First-principles data

Compound; Symmetry; System; Theory; Remark; Result; lab value
Zr₃Ti₃N; P1, No. 1; pressure: 1.5 GPa; MACE-MPA-0 (machine-learned potential); -; volume 17.9 Å³ per atom; -
rutile IrO₂; -; dilute Si impurity; DFT (r2SCAN); it replaces Ir; "heat of solution at saturation 1.55 eV; change of volume -8.4 Å³ per solute atom"; -
Mg₅PdAu₂In₂; P4/mbm, No. 127; -; DFT (r2SCAN); -; "colour CIELAB (L*) 93; colour CIELAB (a*) -1; colour CIELAB (b*) 1; colour CIELAB (C*) 2"; -
Cd₄Se₃S; Pmn2₁, No. 31; (1 0 0) slab; DFT (r2SCAN); -; surface energy 0.35 J/m²; -
Ta₂PtAl; P4mm, No. 99; -; DFT (r2SCAN); -; states at the Fermi level 0.42 per eV per atom; -
MgAg₆Zn₆; Immm, No. 71; -; DFT (r2SCAN); -; "plasma frequency 5.98 eV; rms Fermi velocity 9.17 ×10⁵ m/s; resistivity times mean free path 13.3 ×10⁻¹⁶ Ω m²; lowest plasma frequency 5.47 eV; highest plasma frequency 6.27 eV; resistivity times mean free path along best axis 12.6 ×10⁻¹⁶ Ω m²"; -
Sc3Ru2RhSn3; P-62m; -; DFT (r2SCAN); -; mean interband ε2 from 800 to 2500 nm 22; -
K3NpO2F5; I41/a; -; hybrid DFT (HSE06); -; calculated least direct gap 3.99 eV; -
Ca₂Sc₂Bi₂S; I4/mmm, No. 139; -; r2SCAN+rVV10; -; "field gradient Vzz (S) 3.00 ×10²¹ V/m²; field gradient's asymmetry (S) 0.00; quadrupole coupling size (S) 5.04 MHz; highest NQR line (S) 2.52 MHz"; -
C₁₅H₁₀Cl₂O₂; P-1, No. 2; -; r2SCAN+rVV10; -; calculated least direct gap 1.88 eV; -
ZnFeO(PO₄); Cc, No. 9; -; r2SCAN+U; -; "log moment slope with log volume 0.09; hydrostatic bulk modulus 120 GPa"; -
In₃S₄; Fd-3m, No. 227; calculated at 300 K; DFT (r2SCAN); "metallic, and in good metals electrons carry most of the heat; the lattice part leaves out scattering by electrons, so may be too high"; "electronic thermal conductivity by Wiedemann Franz at 300 K 5.0 W/(m K); lattice thermal conductivity 1.0 W/(m K); isotopically pure lattice thermal conductivity 1.0 W/(m K); lattice thermal conductivity in 100 nm grains 0.91 W/(m K); lattice thermal diffusivity 0.62 mm²/s; isochoric heat capacity 1.62 MJ/(m³ K); heat capacity weighted anharmonic linewidth percent of frequency 6.8"; -
IrCo₅Ni; Cmmm, No. 65; -; DFT (r2SCAN); -; magnetic moment 1.52 μB per atom; -
rhombohedral InGaZnO₄(11-20)/cubic SrS(100) stack; -; -; r2SCAN+rVV10 with HSE06 band edges; -; "valence offset (film less substrate) -0.910 eV; conduction offset (film less substrate) -1.34 eV"; -
RbNiVO4; R-3; -; r2SCAN+U; -; "energy above hull 0.0 meV/atom; density 3.93 g/cm³"; -
hexagonal ReB₂; -; -; DFT (r2SCAN); -; "plasma frequency 6.27 eV; rms Fermi velocity 8.33 ×10⁵ m/s; resistivity times mean free path 11.1 ×10⁻¹⁶ Ω m²; lowest plasma frequency 4.62 eV; highest plasma frequency 8.67 eV; resistivity times mean free path along best axis 6.33 ×10⁻¹⁶ Ω m²"; -
Cs₂NaGdAt₆; Fm-3m, No. 225; -; r2SCAN+rVV10; -; site moments (Gd) 7.01 μB; -
CsCl-type CoFe; -; -; r2SCAN+SOC; -; "density of states within about 0.2 eV of the Fermi level 0.366 states/eV per atom; largest spin moment on one atom 3.034 μB; largest orbital moment on one atom, in size 0.060 μB"; ordered moment 2.9 μB (for Fe)
InAl₃STe₅; Cm, No. 8; -; r2SCAN+rVV10; -; formation energy -0.56 eV per atom; -
Er₂SiO₅; P2₁/c, No. 14; calculated at 600 K; DFT (r2SCAN); -; "lattice thermal conductivity 1.7 W/(m K); isotopically pure lattice thermal conductivity 1.7 W/(m K); lattice thermal conductivity in 100 nm grains 1.6 W/(m K); lattice thermal diffusivity 0.56 mm²/s; isochoric heat capacity 3.08 MJ/(m³ K); heat capacity weighted anharmonic linewidth percent of frequency 4.9"; -
YScAu₄Ga₂; R-3m, No. 166; -; DFT (r2SCAN); -; "electrons per atom (filled shells, Y 4d) 2.2; band centre from the Fermi level (filled shells, Y 4d) -3.02 eV; electrons per atom (filled shells, Sc 3d) 1.9; band centre from the Fermi level (filled shells, Sc 3d) -2.94 eV; electrons per atom (filled shells, Au 5d) 9.6; band centre from the Fermi level (filled shells, Au 5d) -5.08 eV"; -
TaRhCoHg; I-4m2, No. 119; -; BEEF-vdW; -; calculated band gap 0.00 eV; -
Cu2HgSnSe2S2; Fmm2; -; HSE06 with spin–orbit coupling; -; "undoped Seebeck coefficient (c, 300 K) -721 μV/K; undoped Seebeck coefficient (c, 600 K) -341 μV/K; undoped Seebeck coefficient (c, 900 K) -218 μV/K"; -
MoNiAu₂; P4mm, No. 99; -; DFT-PBEsol; -; bulk modulus 210 GPa; -
Ac₂MgTiO₆; R-3, No. 148; -; AFQMC on the volume (with the RPA's size correction); -; "volume by AFQMC 12.64 Å³ per atom; correction by AFQMC to the volume -0.4 %; bulk modulus by AFQMC 159 GPa"; -
V₅Mo; Cmmm, No. 65; -; DFT (r2SCAN); -; "mean Bader basin volume (V) 12.7 Å³; mean Bader basin volume (Mo) 18.8 Å³"; -
Sc₃Ni₂Zn; P4/mmm, No. 123; -; hybrid DFT (HSE06); -; density of states within about 0.2 eV of the Fermi level 0.472 states/eV per atom; -
KHBr₂; R-3m, No. 166; ε = -3.6% along [1-100], all other strain components zero; TASK; -; calculated band gap 7.31 eV; -
Na₃CrO₄; Pmn2₁, No. 31; -; r2SCAN+U; -; formation energy -1.96 eV per atom; -
MnAs₂Se₄; C2/m, No. 12; -; r2SCAN+rVV10; -; electron effective mass 0.32 electron masses; -
ReNiSn; P-43m, No. 215; -; DFT-PBEsol; -; magnetic moment 0.06 μB per atom; -
RaHgBr₄; I4₁/amd, No. 141; -; r2SCAN+rVV10; -; distance to the next valence band 0.00 eV; -